DFT results

When Ti5Rh4Cu (P4/mmm) is calculated with r²SCAN, the Ti 3d partial density of states at the Fermi level per eV per Ti atom is 1.15, the Rh 4d partial density of states at the Fermi level per eV per Rh atom is 0.76 and the Cu 3d partial density of states at the Fermi level per eV per Cu atom is 0.092.